Simulation summary

Q: What does r2SCAN with HSE06 band edges give for La on Sr's site in Sr2YTaO6 (space group P21/c) (remark: further charges may be stable)?
A: The ZPL position for hole capture by a center of charge 0 is 4.93 eV, the relaxation energy E_rel (hole capture, initial charge 0) is 0.95 eV, the average vibrational quantum for hole capture by a center of charge 0 is 70 meV, the HR factor S, lower limit (h⁺ capture, charge state 0) is 13.5, the classical NMP hole-capture barrier (initial charge state 0) is 4.20 eV and the Eem (radiative h⁺ capture, initial charge 0) is 3.99 eV.

Q: What does r2SCAN with HSE06 band edges give for a beryllium substitutional on boron in K2Zr(BO3)2 (space group R-3m) (remark: further charges may be stable)?
A: The zero-phonon energy for electron capture at a centre of charge 0 is 4.24 eV, the Franck–Condon relaxation energy on electron trapping by the 0 charge state is 1.35 eV, the mean phonon energy ħω for electron capture at q = 0 is 73 meV, the lower limit of the Huang-Rhys parameter for electron capture at q = 0 is 18.6, the classical barrier for nonradiative electron capture in the 0 charge state is 1.53 eV and the peak photon energy emitted if electron capture by the 0 charge state is radiative is 2.88 eV.

Task: estimate the r2SCAN with HSE06 band edges result for the arsenic vacancy in ordered Mg0.5Cd0.5SiAs2 (space group I-4).
Answer: zero-phonon energy for electron capture at a centre of charge 0 1.08 eV, Franck–Condon relaxation energy on electron trapping by the 0 charge state 0.28 eV, mean phonon energy ħω for electron capture at q = 0 29 meV, lower limit of the Huang-Rhys parameter for electron capture at q = 0 9.5, classical barrier for nonradiative electron capture in the 0 charge state 0.59 eV and peak photon energy emitted if electron capture by the 0 charge state is radiative 0.81 eV

Q: What does r2SCAN+rVV10 with HSE06 band edges give for an arsenic-on-aluminum antisite in Sr3AlAs3 (space group Cmce)?
A: The zero-phonon energy for electron capture at a centre of charge +1 is 0.97 eV, the Franck–Condon relaxation energy on electron trapping by the +1 charge state is 0.29 eV, the mean phonon energy ħω for electron capture at q = +1 is 22 meV, the lower limit of the Huang-Rhys parameter for electron capture at q = +1 is 13.2, the classical barrier for nonradiative electron capture in the +1 charge state is 0.40 eV and the peak photon energy emitted if electron capture by the +1 charge state is radiative is 0.68 eV.